{"compound": "Mo3N6WZr2", "space_group": "P312", "method": "LDA", "volume of the unit cell [Å³]": 124.4, "number of formula units Z": 1}
{"compound": "Ge2TiV2", "space_group": "P4/mbm", "method": "PBEsol", "volume of the unit cell (10 atoms) [Å³]": 143.4, "volume per atom [Å³]": 14.34}
{"compound": "NbSe", "space_group": "P63/mmc", "method": "LDA", "volume of the unit cell (4 atoms) [Å³]": 67.56, "volume per atom [Å³]": 16.89}
{"compound": "Pb2SeTe", "space_group": "R-3m", "method": "GFN1-xTB (tight binding)", "volume of the unit cell (hexagonal axes) [Å³]": 671.2, "number of atoms in the cell": 24}
{"compound": "HfNZr3", "space_group": "Pmn21", "method": "r2SCAN", "volume of the unit cell [Å³]": 192.0, "number of formula units Z": 2}
{"compound": "CdS", "space_group": "P63mc", "method": "PBEsol", "volume of the unit cell (Z = 8) [Å³]": 397.7, "volume per atom [Å³]": 24.86}
{"compound": "Sr5CaAl2O8F2", "space_group": "Fmm2", "method": "r2SCAN", "volume of the unit cell [Å³]": 991.4, "number of formula units Z": 4}
{"compound": "Hf3Ti2In3", "space_group": "Immm", "method": "r2SCAN", "volume of the unit cell [Å³]": 326.3, "number of atoms in the cell": 16}
{"compound": "Y4TiSb5", "space_group": "R-3m", "method": "r2SCAN+rVV10", "volume of the unit cell (hexagonal axes) [Å³]": 833.7, "number of atoms in the cell": 30, "volume per atom [Å³]": 27.79}
{"compound": "FeGa3Ir2", "space_group": "P4/mmm", "method": "HSE06", "volume of the unit cell [Å³]": 78.10, "number of formula units Z": 1}
{"compound": "Hf2SbTe", "space_group": "P-6m2", "method": "rev-vdW-DF2", "volume of the unit cell (Z = 1) [Å³]": 94.40, "volume per atom [Å³]": 23.60}
{"compound": "o-PSi", "method": "revPBE", "remark": "it relaxed far from the starting structure", "volume of the unit cell [Å³]": 1486, "number of atoms in the cell": 48, "volume per atom [Å³]": 30.95}
{"compound": "GdO4Rb2Sc", "space_group": "P2/m", "method": "HSE06", "volume of the unit cell [Å³]": 129.5, "number of atoms in the cell": 8}
{"compound": "Ni2AlAs", "space_group": "Pmc21", "method": "PBEsol", "volume of the unit cell (Z = 2) [Å³]": 104.2}
{"compound": "Ga4Nb11", "space_group": "P2/m", "method": "r2SCAN", "volume of the unit cell (30 atoms) [Å³]": 515.7}
{"compound": "BaMgO7Te2", "space_group": "Ama2", "method": "PET-OMat-S (machine-learned potential)", "volume of the unit cell [Å³]": 651.3, "number of atoms in the cell": 44}
{"compound": "Cu2O11Sb2Si2", "space_group": "C2/m", "method": "r2SCAN+D4", "volume of the unit cell [Å³]": 507.6, "number of atoms in the cell": 34}
{"compound": "Pd2Ti3Zr", "space_group": "Amm2", "method": "HSE06", "volume of the unit cell [Å³]": 203.4, "number of formula units Z": 2}
{"compound": "CSi", "space_group": "Pnnm", "method": "PBEsol", "volume of the unit cell [Å³]": 86.95, "number of formula units Z": 4}
{"compound": "AlClO", "space_group": "Pmmn", "method": "LDA", "volume of the unit cell (6 atoms) [Å³]": 85.58}
{"compound": "Li2Cr2O7", "space_group": "C2", "method": "r2SCAN+rVV10", "volume of the unit cell [Å³]": 266.2, "number of atoms in the cell": 22}
{"compound": "MoS6SnW", "space_group": "Cm", "method": "rVV10", "volume of the unit cell (18 atoms) [Å³]": 368.3}
{"compound": "CaGe2NiO6", "space_group": "C2/c", "method": "r2SCAN+U", "volume of the unit cell [Å³]": 471.2, "number of formula units Z": 4}
{"compound": "Ca3HgO4", "space_group": "P4/mmm", "method": "r2SCAN+rVV10", "volume of the unit cell [Å³]": 110.2, "number of formula units Z": 1}